Crystal  Space group  Method  Remark  Result
Ti5O8  P1  r2SCAN+U  -  unit cell volume (Z = 1) 156.0 Å³; volume per atom 12.00 Å³
In4SiS4  Cc  PET-OMat-S (machine-learned potential)  doubtful: it relaxed to a cell whose proportions differ from the given one's by over 8%  conventional cell volume (36 atoms) 993.8 Å³
Ba2Pd4Sn3As  P-4m2  r2SCAN meta-GGA  -  unit cell volume (Z = 1) 238.7 Å³
Ti4Mn3Ru  P4/mmm  r2SCAN meta-GGA  -  volume of the unit cell (Z = 1) 111.8 Å³
Rb2CdF6  Fm-3m  PET-MAD-S 1.6 (machine-learned potential)  -  conventional cell volume (Z = 4) 645.1 Å³
MoWIr4Ga2  P4/mmm  r2SCAN meta-GGA  -  unit-cell volume 114.9 Å³; number of formula units Z 1
Pb2Br3Cl  C2/m  r2SCAN+rVV10  -  volume of the unit cell (24 atoms) 800.6 Å³
Na2Tl  Cmcm  r2SCAN meta-GGA  -  unit cell volume 334.3 Å³; number of formula units Z 4; volume per atom 27.86 Å³
TaNb2Si6  C222  r2SCAN meta-GGA  -  conventional cell volume (18 atoms) 261.0 Å³; volume per atom 14.50 Å³
Ba4MgZn3Ge4  Imm2  AM05  -  volume of the unit cell 670.4 Å³; number of atoms in the cell 24
HfVRh4Zn2  P4/mmm  r2SCAN meta-GGA  -  unit cell volume (Z = 1) 113.9 Å³
Hf2B2As  R-3m  vdW-DF3-opt2  -  unit cell volume (hexagonal axes, 15 atoms) 201.0 Å³; volume per atom 13.40 Å³
Cd5SSe2Te2  R3m  DFT (PBEsol)  -  unit cell volume (hexagonal axes, 30 atoms) 706.5 Å³
FeCoGe2  P2_1  r2SCAN meta-GGA  -  cell volume V (8 atoms) 99.68 Å³
Al4Te2SeS  R3m  HSE06+D3(BJ)  -  volume of the conventional unit cell (hexagonal axes, 24 atoms) 615.2 Å³
Bi4Se3  R-3m  DFT (PBEsol)  -  cell volume (hexagonal axes) 621.4 Å³; number of formula units Z 3
InAlP2  I-42d  rev-vdW-DF2  -  unit-cell volume 369.4 Å³; number of formula units Z 4; volume per atom 23.09 Å³
InGaAlN3  Imm2  DFT (PBEsol)  -  unit cell volume 147.4 Å³; number of formula units Z 2; volume per atom 12.28 Å³
Nd2Fe12P7  P-6  r2SCAN meta-GGA  -  unit cell volume (Z = 1) 277.0 Å³
Ca5O(PO4)3  P63/m  r2SCAN meta-GGA  -  unit cell volume (42 atoms) 527.9 Å³; volume per atom 12.57 Å³
K3NaCl8F4  I4/mmm  r2SCAN meta-GGA  -  unit-cell volume 739.7 Å³; number of atoms in the cell 32
Pb5SnZnSe7  R3m  DFT (PBEsol)  -  volume of the unit cell (hexagonal axes, 42 atoms) 1115 Å³
RbNaCu6S4  P-3m1  r2SCAN meta-GGA  -  cell volume 274.2 Å³; number of formula units Z 1
TaTiVHfS8  P2/m  rev-vdW-DF2  -  unit cell volume (Z = 1) 232.7 Å³; volume per atom 19.39 Å³
Co3PtSi4  R3  GFN1-xTB (tight binding)  -  unit cell volume (hexagonal axes, 24 atoms) 301.8 Å³
Sc2GeSe4  Fd-3m  r2SCAN+rVV10  -  unit cell volume 1428 Å³; number of atoms in the cell 56
PbCu2O3  Pmmn  r2SCAN meta-GGA  -  unit-cell volume 172.7 Å³; number of atoms in the cell 12
AcPt2Al  Pnma  r2SCAN meta-GGA  -  unit cell volume 350.7 Å³; number of atoms in the cell 16
PtCu  P4/mmm  EAM (force field)  -  unit-cell volume (2 atoms) 25.58 Å³; volume per atom 12.79 Å³
Sc6Zn5Al  Cmmm  DFT (PBEsol)  -  volume of the conventional unit cell (Z = 2) 436.1 Å³
Ag2ZnSiS3Se  Cm  DFT-LDA  -  volume of the unit cell 325.0 Å³; number of formula units Z 2; volume per atom 20.31 Å³
Hg2ZnI2Br4  C222  r2SCAN+rVV10  -  unit cell volume (Z = 2) 619.7 Å³; volume per atom 34.43 Å³